r²SCAN + spin-orbit coupling predicts that monoclinic VSb(PO₄)₂ (space group P2₁/m) has an orbital moments (spins along b, V) of -0.045 μB. DFT-r2SCAN gives tetragonal Rb₂CaH₄ (space group I4/mmm) a rms displacement along one axis (H, 0 K) of 17.6 pm, a rms displacement along one axis (H, 300 K) of 21.3 pm, a rms displacement along one axis (Ca, 0 K) of 5.5 pm, a rms displacement along one axis (Ca, 300 K) of 11.4 pm, a rms displacement along one axis (Rb, 0 K) of 5.7 pm and a rms displacement along one axis (Rb, 300 K) of 15.7 pm. DFT-r2SCAN predicts that monoclinic Pd₄Au₃Sb₂ (space group C2/m) has a plasma frequency of 5.68 eV, a rms Fermi velocity of 8.55 ×10⁵ m/s, a resistivity times mean free path of 13.3 ×10⁻¹⁶ Ω m², a lowest plasma frequency of 3.79 eV, a highest plasma frequency of 6.43 eV and a resistivity times mean free path along best axis of 10.5 ×10⁻¹⁶ Ω m². DFT-PBEsol gives rhombohedral Ga₆AsP₅ (space group R3) a median energy of the optical transitions of 4.173 eV. DFT-r2SCAN predicts that orthorhombic NaCa₂GaF₈ (space group Cmmm) has a volume of 14.1 Å³ per atom. r²SCAN+U gives triclinic V₂(HPO₄)₃(PO₄) (space group P1) an other spins edge below the valence band top of 0.72 eV and an other spins edge above the conduction band bottom of 0.08 eV. DFT-HSE06 gives tetragonal Eu₂ZnSi₂O₇ (space group P-42₁m) a calculated band gap of 2.08 eV. r²SCAN+U predicts that monoclinic LiFeMoO₄Cl (space group P2₁/m) has an elastic constant (C46) of 3.1 GPa. DFT-r2SCAN predicts that orthorhombic Y₂Ga₂GeSi (space group Amm2) has a unscreened plasma energy of free electrons of 4.37 eV, a least unscreened plasma energy over polarisations of 3.37 eV, a lowest plasmon of 14.83 eV, a sunlight absorbed by an opaque piece of 41 %, a daylight through a 10 nm film of 17 % and a width of hyperbolic range of 0.00 eV. r²SCAN+rVV10 with HSE06 band edges gives a hydrogen interstitial (Hᵢ) in cubic Y₃Au₃Bi₄ (space group I-43d) a transition level above valence band (+1/0) of 0.65 eV, a transition level below conduction band (+1/0) of 0.09 eV, a transition level above valence band (0/-1) of 0.66 eV and a transition level below conduction band (0/-1) of 0.08 eV. r²SCAN+rVV10 predicts that trigonal Ba₃Pt₂Zn₂As₄ (space group P-3m1) has a permittivity at 633 nm (ε1) of 5.0 and a permittivity at 633 nm (ε2) of 7.9. r²SCAN+rVV10 with dielectric-dependent hybrid r²SCAN band edges predicts that I-42d ZnSiAs2(110) on F-43m ZnS(110) (remark: not checked against measurements) has a valence offset (film less substrate) of 1.84 eV and a conduction offset (film less substrate) of -0.35 eV. DFT-HSE06 predicts that K3GaSe3 (space group C2/m) has a calculated least direct gap of 3.31 eV and a calculated band gap with spin-orbit coupling of 3.14 eV. r²SCAN+rVV10 gives rhombohedral Sb₂Te₃(0001) with a tetragonal CrO₂(100) overlayer (remark: this method failed a lab check: work of separation) a work of separation of 0.336 J/m². HSE06@PBE gives orthorhombic In₂GaP₂As (space group Imm2) a calculated smallest direct gap of 1.007 eV. DFT-PBEsol gives orthorhombic SrNiRuSiGe (space group Imm2) (3:3 superlattice) an energy of formation of -0.58 eV per atom.